Simulation summary

Ba3CaIrO6 (R-3c); r²SCAN; rms displacement at 298 K (O, c) 0.082 Å; rms displacement at 298 K (O, perpendicular to c) 0.090 Å
Br₂NbSe₂ (C2/m); r2SCAN+rVV10; rms displacement at 298 K (Nb, a) 0.089 Å; rms displacement at 298 K (Nb, b) 0.079 Å; rms displacement at 298 K (Nb, c) 0.106 Å; rms displacement at 298 K (Se, a) 0.112 Å; rms displacement at 298 K (Se, b) 0.109 Å; rms displacement at 298 K (Se, c) 0.129 Å